{"formula": "RbMoF4", "sg": "P21/c", "xc": "r²SCAN+U", "distance to the convex hull [meV atom⁻¹]": 1, "mass density [g/cm^3]": 4.30}
{"formula": "rhombohedral Li₂ZnSnF₆", "sg": "R3", "xc": "HSE06", "computed min. direct gap [eV]": 5.01, "computed E_g^SOC [eV]": 4.54, "computed direct gap E_g,dir with spin-orbit coupling included [eV]": 4.99}